Simulation summary

compound & space group & functional & cell volume per atom [Å^3/atom] \\
\hline
Pb$_3$MgO & Pm-3m, cubic & LDA & 23.7 \\